Task: estimate the r²SCAN with HSE06 band edges result for a vacancy on the niobium sublattice in scheelite lanthanum niobate.
Answer: no. of unpaired electrons for defect charge -3 0.00 and no. of unpaired electrons for defect charge -5 0.00

Q: What does r²SCAN+rVV10 with HSE06 band edges give for a nickel-for-copper substitution in chalcopyrite copper gallium telluride?
A: The no. of unpaired electrons for defect charge +1 is 2, the no. of unpaired electrons for defect charge 0 is 1 and the no. of unpaired electrons for defect charge -1 is 0.00.

Q: What does r²SCAN+rVV10 with HSE06 band edges give for a fluorine-for-selenium substitution in W₂SeS₃ (space group Pm)?
A: The no. of unpaired electrons for defect charge +1 is 0.00, the no. of unpaired electrons for defect charge 0 is 1 and the no. of unpaired electrons for defect charge -1 is 0.00.

Task: estimate the r²SCAN with HSE06 band edges result for N on B's site in Ba4B2ON4 (space group Cmce) (remark: further charges may be stable).
Answer: no. of unpaired electrons for defect charge +2 0.00, no. of unpaired electrons for defect charge 0 0.00 and no. of unpaired electrons for defect charge -1 1

Task: estimate the r²SCAN+rVV10 with HSE06 band edges result for Sn on In's site in K2LiInAs2 (space group Cmce).
Answer: no. of unpaired electrons for defect charge +1 0.00 and no. of unpaired electrons for defect charge 0 1

Task: estimate the r²SCAN with HSE06 band edges result for a fluorine-for-oxygen substitution in Bi₇Nb₃O₁₈ (space group P1) (on the 1a site, fractional coordinates 0.31, 0.47, 0.93) (remark: further charges may be stable).
Answer: no. of unpaired electrons for defect charge +1 0.00 and no. of unpaired electrons for defect charge 0 1

Q: What does r²SCAN+rVV10 with HSE06 band edges give for Al on Ge's site in PdGeO4 (space group C2/m)?
A: The no. of unpaired electrons for defect charge +1 is 2, the no. of unpaired electrons for defect charge 0 is 1 and the no. of unpaired electrons for defect charge -1 is 0.00.

Q: What does r²SCAN with HSE06 band edges give for Zr on Y's site in xenotime YPO4 (space group I41/amd)?
A: The no. of unpaired electrons for defect charge +1 is 0.00 and the no. of unpaired electrons for defect charge 0 is 1.

Q: What does r²SCAN with HSE06 band edges give for a vacancy on the zinc sublattice in Zn₂VN₃ (space group Cmc2₁) (remark: further charges may be stable)?
A: The no. of unpaired electrons for defect charge +4 is 0.00, the no. of unpaired electrons for defect charge +3 is 1 and the no. of unpaired electrons for defect charge -2 is 0.00.

Q: What does r²SCAN+rVV10 with HSE06 band edges give for an aluminum-for-magnesium substitution in Mg₄SnSe₆ (space group Cc) (on the 4a site, fractional coordinates 0, 0.1, 0)?
A: The no. of unpaired electrons for defect charge +1 is 0.00, the no. of unpaired electrons for defect charge 0 is 1 and the no. of unpaired electrons for defect charge -1 is 0.00.

Q: What does r²SCAN+rVV10 with HSE06 band edges give for Hg vacancy in Na4HgP2 (space group R-3m)?
A: The no. of unpaired electrons for defect charge +1 is 1, the no. of unpaired electrons for defect charge 0 is 0.00, the no. of unpaired electrons for defect charge -1 is 1 and the no. of unpaired electrons for defect charge -2 is 0.00.

Q: What does r²SCAN with HSE06 band edges give for a vacancy on the tellurium sublattice in Ag₂Ga₂TeS₃ (space group C2)?
A: The no. of unpaired electrons for defect charge +2 is 0.00, the no. of unpaired electrons for defect charge 0 is 0.00, the no. of unpaired electrons for defect charge -1 is 1 and the no. of unpaired electrons for defect charge -2 is 0.00.